First-principles data

r2SCAN + spin-orbit coupling run on CdAsP (I212121, no. 24), conduction electrons (remark: The undoped crystal's own electrons and holes change the coefficient by 10 μV/K or more up to 10¹⁸ per cm³ at 900 K, and the second set's often at heavier doping and lower temperature too. Those values hang on the gap, and on giving electrons and holes the same relaxation time. r2SCAN usually makes a gap too narrow. HSE06 gives these bands a gap of 1.16 eV) finished: maximum power factor per unit relaxation time (PF/τ) for Seebeck magnitudes ≥ 100 μV/K at 300 K = 5.1 ×10¹⁰ W/(m K² s)
HSE06 + spin-orbit coupling run on defect chalcopyrite CdGa2Te4 (I-4), electrons finished: maximum power factor per unit relaxation time (PF/τ) at 300 K = 12 ×10¹⁰ W/(m K² s), maximum power factor per unit relaxation time (PF/τ) at 600 K = 38 ×10¹⁰ W/(m K² s), maximum power factor per unit relaxation time (PF/τ) at 900 K = 66 ×10¹⁰ W/(m K² s)
r2SCAN + spin-orbit coupling run on Cu2CrS4 (I-42m), holes (remark: The undoped crystal's own electrons and holes change the coefficient by 10 μV/K or more up to 10¹⁹ per cm³ at 600 K and up to 10²⁰ at 900 K, and the second set's often at heavier doping and lower temperature too. Those values hang on the gap, and on giving electrons and holes the same relaxation time. r2SCAN usually makes a gap too narrow. HSE06 gives these bands a gap of 1.15 eV) finished: maximum power factor per unit relaxation time (PF/τ) at 300 K = 12 ×10¹⁰ W/(m K² s), maximum power factor per unit relaxation time (PF/τ) at 600 K = 29 ×10¹⁰ W/(m K² s), maximum power factor per unit relaxation time (PF/τ) at 900 K = 48 ×10¹⁰ W/(m K² s)
r2SCAN + spin-orbit coupling run on Mg3Nb6O11 (magnesium niobium oxide) (P-3m1, no. 164), hole transport (remark: The undoped crystal's own electrons and holes change the coefficient by 10 μV/K or more up to 10¹⁹ per cm³ at 600 K and up to 10²⁰ at 900 K, and the second set's often at heavier doping and lower temperature too. Those values, of which some even have their sign reversed, hang on the gap, and on giving electrons and holes the same relaxation time. r2SCAN usually makes a gap too narrow. HSE06 gives these bands a gap of 1.20 eV) finished: maximum power factor per unit relaxation time (PF/τ) at 300 K = 10 ×10¹⁰ W/(m K² s), maximum power factor per unit relaxation time (PF/τ) at 600 K = 27 ×10¹⁰ W/(m K² s), maximum power factor per unit relaxation time (PF/τ) at 900 K = 38 ×10¹⁰ W/(m K² s)
r2SCAN + spin-orbit coupling run on wurtzite-stannite Cu2HgGeS4, conduction electrons (remark: The undoped crystal's own electrons and holes change the coefficient by 10 μV/K or more up to 10¹⁸ per cm³ at 600 K and up to 10¹⁹ at 900 K, and the second set's often at heavier doping and lower temperature too. Those values hang on the gap, and on giving electrons and holes the same relaxation time. r2SCAN usually makes a gap too narrow. HSE06 gives these bands a gap of 1.18 eV) finished: maximum power factor per unit relaxation time (PF/τ) at 300 K = 1.2 ×10¹⁰ W/(m K² s), maximum power factor per unit relaxation time (PF/τ) at 600 K = 3.3 ×10¹⁰ W/(m K² s), maximum power factor per unit relaxation time (PF/τ) at 900 K = 7.1 ×10¹⁰ W/(m K² s)
HSE06 + spin-orbit coupling run on Sr2SnBiP (strontium tin bismuth phosphide) (P21/m, no. 11), conduction electrons finished: maximum power factor per unit relaxation time (PF/τ) at 300 K = 6.0 ×10¹⁰ W/(m K² s), maximum power factor per unit relaxation time (PF/τ) at 600 K = 19 ×10¹⁰ W/(m K² s), maximum power factor per unit relaxation time (PF/τ) at 900 K = 30 ×10¹⁰ W/(m K² s)
r2SCAN + spin-orbit coupling run on aluminium arsenate (AlAsO4) (I-4, no. 82), conduction electrons finished: maximum power factor per unit relaxation time (PF/τ) at 300 K = 3.1 ×10¹⁰ W/(m K² s), maximum power factor per unit relaxation time (PF/τ) at 600 K = 8.6 ×10¹⁰ W/(m K² s), maximum power factor per unit relaxation time (PF/τ) at 900 K = 15 ×10¹⁰ W/(m K² s)
r2SCAN + spin-orbit coupling run on ScNbS4 (C2/m), electrons (remark: The undoped crystal's own electrons and holes change the coefficient by 10 μV/K or more up to 10¹⁹ per cm³ at 300 K, up to 10²⁰ at 600 K and up to 10²⁰ at 900 K, and the second set's often at heavier doping and lower temperature too. Those values hang on the gap, and on giving electrons and holes the same relaxation time. r2SCAN usually makes a gap too narrow. HSE06 gives these bands a gap of 0.32 eV) finished: maximum power factor per unit relaxation time (PF/τ) for Seebeck magnitudes ≥ 100 μV/K at 300 K = 10 ×10¹⁰ W/(m K² s)